Simulation summary

## tetragonal KLi₂AsS₄ (I4̄2m)
r2SCAN results
volume of the conventional unit cell: 358.7 Å³
number of formula units Z: 2

## rhombohedral Pd₆Ga₈Al (R3̄)
MACE-MPA-0 (machine-learned potential) results
volume of the conventional unit cell (hexagonal axes, Z = 3): 749.2 Å³

## orthorhombic Pt₂Ag₃Au₃ (Fmmm)
r2SCAN results
volume of the conventional unit cell: 536.0 Å³
number of atoms in the cell: 32

## tetragonal Mg₃RhCu₂ (P4/mmm)
HSE06 results
volume of the conventional unit cell (6 atoms): 92.64 Å³

## fluorite-type lead difluoride
optB86b-vdW results
volume of the conventional unit cell: 209.5 Å³
number of atoms in the cell: 12

## hexagonal CdIn₂GeO₆ (P6̄m2)
r2SCAN results
volume of the conventional unit cell: 131.4 Å³
number of formula units Z: 1

## hexagonal cadmium chloride hydroxide (P6₃mc)
HSE06+D3 results
volume of the conventional unit cell (8 atoms): 117.0 Å³

## orthorhombic WRuIrPt (Pmm2)
MACE-MPA-0 (machine-learned potential) results
volume of the conventional unit cell (4 atoms): 59.04 Å³

## tetragonal YSc₂AlN₄ (I4/mmm)
PBEsol results
volume of the conventional unit cell (16 atoms): 183.1 Å³
volume per atom: 11.44 Å³

## tetragonal CuAuSn (I4/mmm)
r²SCAN+SOC results
volume of the conventional unit cell (12 atoms): 215.7 Å³

## tetragonal Pt₃Ni₂Au (P4/mmm)
MACE-MPA-0 (machine-learned potential) results
volume of the conventional unit cell (Z = 1): 87.44 Å³
volume per atom: 14.57 Å³

## cubic TaSTe (F4̄3m)
PET-OMAD-S (machine-learned potential) results
volume of the conventional unit cell: 1126 Å³
number of atoms in the cell: 48
volume per atom: 23.46 Å³